Calculated properties

With r2SCAN, we obtain for Ca$_{4}$In$_{2}$Ga$_{2}$PN$_{3}$ (space group I4mm) a ΔE$_{mix}$ vs. P4mm Ca$_{2}$InGaN$_{2}$ and P4mm Ca$_{2}$InGaP$_{2}$ of 70.20 meV/atom.